Calculated properties

Bi2OSe2 (No. 129) by HSE06+D3 -> net moment 0.00 μB/formula unit
rubidium stannate (No. 63) by HSE06 -> net moment 0.00 μB/formula unit